Simulation summary

PBE predicts that TiCo$_2$Al (space group #123) has a cell volume of 49.97 Å³, a number of formula units Z of 1 and a volume per atom of 12.49 Å³.

r2SCAN gives MgAg$_2$Al$_2$ (space group #12) a cell volume of 174.1 Å³ and a number of formula units Z of 2.

PBE+D3(BJ) gives TiSn$_2$Se$_6$ (space group #12) a cell volume (18 atoms) of 432.8 Å³.

r2SCAN predicts that Co$_4$Pt$_5$ (space group #139) has a cell volume (18 atoms) of 245.0 Å³ and a volume per atom of 13.61 Å³.

HSE06+D3 gives Hf3PtS8 (space group P-3m1) a cell volume (Z = 1) of 260.1 Å³.

r2SCAN gives tetragonal TaRu a cell volume (2 atoms) of 31.44 Å³.

r2SCAN predicts that Li$_2$SrTl (space group #225) has a cell volume of 392.2 Å³ and a number of formula units Z of 4.

r2SCAN predicts that LiCa$_2$Mg$_3$ (space group #166) has a cell volume (hexagonal axes, Z = 3) of 503.6 Å³.